First-principles data

## Hf4TiN5 in R-3m, neutral N vacancy
DFT-r2SCAN results
energy of a vacancy of the most electronegative element: 3.22 eV
change of the net moment by a vacancy: 0.00 μB